Pd4CuIn (C2/m)
functional: r²SCAN
interband ε2 at 3 eV: 10
interband ε2 at 5 eV: 5.3

Au3Cu (I4/mmm)
functional: r²SCAN
DOS at the Fermi level (SOC included): 0.26 per eV per atom

Cu3MgO4 (Pmm2)
functional: r²SCAN
volume per atom: 10 Å^3/atom

B-ditantalum pentoxide (C2/c), Ag_{i} defect, at the defect's most favorable μ limit
functional: r²SCAN with HSE06 band edges
remark: further charges may be stable
formation energy E_f of the defect with charge +3 for a Fermi level at the top of the valence band: -3.21 eV
formation energy E_f of the defect with charge +2 for a Fermi level at the top of the valence band: -2.06 eV
formation energy E_f of the defect with charge 0 for a Fermi level at the top of the valence band: 4.00 eV